Calculations on La3PdSi2 (space group Pnma) with r2SCAN (remark: metallic, and in good metals electrons carry most of the heat) yield a B/G ratio of 1.95, a longitudinal sound velocity of 4.00 km/s, a v_t of 2.20 km/s, a v_m of 2.46 km/s, a Debye temperature θ_D of 244 K and a κ_min of 0.52 W m⁻¹ K⁻¹.
Calculations on Mg4InGa15 (space group P4/mmm) with r2SCAN yield an interband ε_2 at 0.5 eV of 199, an interband ε_2 at 0.75 eV of 149, an interband ε_2 at 1 eV of 115, an interband ε_2 at 1.25 eV of 65, an interband ε_2 at 1.5 eV of 39 and an interband ε_2 at 2 eV of 19.
Calculations on CdI2-type SiS2 (space group P-3m1) with r2SCAN+rVV10 yield a hull distance of 98 meV atom⁻¹, an E_coh of 4.31 eV per atom and a density ρ of 2.79 g/cm³. In experiments on SiS2 (Ibam), the cohesive energy is 4.21 eV per atom (heats of formation). In experiments on SiS2 (orthorhombic, Ibam), the density is 2.02 g/cm³.
With r2SCAN with HSE06 band edges, we obtain for Vac_O in Ag2CuAsO4 (space group No. 1) (Wyckoff 1a (0.75, 0.38, 0.77), at the chemical potential limit that most favors the defect) (remark: further charges may be stable) a defect formation energy E^f for a mid-gap Fermi level of 0.87 eV.